First-principles data

crystal & space group & method & conventional cell volume (16 atoms) [Å³] & volume per atom [Å³] \\
\hline
monoclinic TeCl$_{3}$ & Cm & r2SCAN+D3(BJ) & 480.0 & 30.00 \\